DFT results

We ran linear response in r²SCAN on NbZrN (space group P4/nmm, no. 129) (spin-orbit: if heavy) and found that its electron-phonon coupling λ is 0.50.